an independent-particle absorption spectrum (r2SCAN+rVV10, shifted to HSE06's gap) run on AsPSe3 (R3m) finished: limiting solar efficiency of a film 50 nm thick = 18.1 %, birefringence at 589 nm = 1.682, refractive index at 589 nm = 5.30, calculated height of the onset of absorption above the band gap = 0.14 eV